DFT results

vdW-DF3-opt2 run on GaSiAsSe (R3m) finished: calculated density = 4.39 g/cm3, energy relative to the most stable decomposition products = 24 meV atom⁻¹
r2SCAN+rVV10 run on glassy (Al2O3)0.481(SiO2)0.519 (remark: a learned potential made the glass) finished: mass density (ρ) = 2.869 g/cm3, Young's modulus = 116 GPa, mean cationic coordination number ⟨CN⟩ = 4.34, average nearest-neighbor bond length = 1.753 Å, formation energy E_f = -3.09 eV per atom
DFT (r2SCAN) run on trigonal Sc2Mg3N4 (P-3m1, #164) finished: calculated density = 3.38 g/cm3, energy relative to the most stable decomposition products = 274 meV atom⁻¹, cohesive energy (E_coh) = 4.80 eV per atom
DFT (r2SCAN) run on Bi6SeO12 (R-3) finished: calculated density = 8.81 g/cm3, energy relative to the most stable decomposition products = 103 meV atom⁻¹, cohesive energy (E_coh) = 3.77 eV per atom
DFT (r2SCAN) run on triclinic NbSc2MgO5N (P1, #1) finished: calculated density = 4.36 g/cm3, energy relative to the most stable decomposition products = 75 meV atom⁻¹, cohesive energy (E_coh) = 6.56 eV per atom
r2SCAN+rVV10 run on glassy (SnO2)0.537(In2O3)0.175(ZnO)0.212(Ga2O3)0.075 (remark: a learned potential made the glass) finished: mass density (ρ) = 6.388 g/cm3, Young's modulus = 113.229 GPa, mean cationic coordination number ⟨CN⟩ = 5.327, average nearest-neighbor bond length = 2.063 Å, formation energy E_f = -1.760 eV per atom
DFT-PBEsol run on cubic Fe5Hf (F-43m, #216), ε_biax = -2% in the (001) plane finished: calculated density = 10.39 g/cm3, average nearest-neighbor distance ⟨dNN⟩ = 2.438 Å, shortest Hf–X distance (X in the first shell) = 2.733 Å, distance from Hf to its farthest first-shell neighbor = 2.876 Å, perpendicular strain ε⊥ along the (001) normal = 1.874 %
DFT (r2SCAN) run on tetragonal La3Si6N11 (P4bm, #100) finished: calculated density = 4.87 g/cm3, energy relative to the most stable decomposition products = -29 meV atom⁻¹, cohesive energy (E_coh) = 6.15 eV per atom
r2SCAN+rVV10 run on glassy Ge18Sb45Se6S31 (at.%) (remark: a learned potential made the glass) finished: mass density (ρ) = 4.786 g/cm3, Young's modulus = 26.731 GPa, average coordination number = 2.833, average nearest-neighbor bond length = 2.589 Å, formation energy E_f = -0.070 eV per atom
r2SCAN+rVV10 run on orthorhombic Mg3K2SiP4 (C222, #21) finished: calculated density = 2.13 g/cm3, energy relative to the most stable decomposition products = 28 meV atom⁻¹, cohesive energy (E_coh) = 3.32 eV per atom
r2SCAN+rVV10 run on tetragonal MoFrO3F (P4bm, #100) finished: calculated density = 6.28 g/cm3, energy relative to the most stable decomposition products = -4 meV atom⁻¹
DFT (r2SCAN) run on hexagonal Co3H (P63/mmc, #194) finished: calculated density = 8.73 g/cm3, cohesive energy (E_coh) = 4.08 eV per atom, electronic DOS g(EF) = 0.56 per eV per atom